ZrIn2 in I41/amd, neutral In vacancy, site 8e at 0 0.25 0.12, In-rich by r²SCAN → formation energy of the unrelaxed defect 1.29 eV, variation of the total magnetic moment 0.0 μB
Mg4Pt15Sb in P4/mmm, no. 123, neutral Mg-site vacancy (VMg), 2g position, fractional coordinates 0, 0, 0.4, Mg-rich chemical potential by r²SCAN → formation energy of the unrelaxed defect 3.42 eV, variation of the total magnetic moment 0.0 μB
Hf3Ge in P42/n, neutral Ge vacancy, Ge-rich by r²SCAN → formation energy of the unrelaxed defect 4.22 eV
Gd7YO12 in I212121, no. 24, neutral O-site vacancy (VO), 8d site (0.1, 0.14, 0.37), O-rich conditions by r²SCAN → formation energy of the unrelaxed defect 6.93 eV, variation of the total magnetic moment 0.0 μB
FeSi in Pm-3m, no. 221, neutral Fe-site vacancy (VFe), at the Fe-rich extreme by r²SCAN → formation energy of the unrelaxed defect 1.08 eV, variation of the total magnetic moment 0.0 μB
LaFe9Si4 in I4/mcm, neutral Fe vacancy, site 4d at 0 0.5 0, Fe-rich by r²SCAN → formation energy of the unrelaxed defect 1.44 eV, variation of the total magnetic moment -1.5 μB
Mg3Nb6O11 in P-3m1, no. 164, neutral Nb-site vacancy (VNb), at the Nb-rich extreme by r²SCAN → formation energy of the unrelaxed defect 6.03 eV, variation of the total magnetic moment 1 μB
HfTe3 in P21/m, no. 11, neutral Te-site vacancy (VTe), Wyckoff 2e, x = 0.07, y = 0.25, z = 0.83, tellurium-rich growth conditions by r2SCAN+rVV10 → formation energy of the unrelaxed defect 1.24 eV